Calculated properties

2D heterostructure WTeSe/WSe2 by HSE06 with r2SCAN's spin-orbit shift → calculated band gap of the bottom layer 1.72 eV, calculated band gap of the top layer 1.49 eV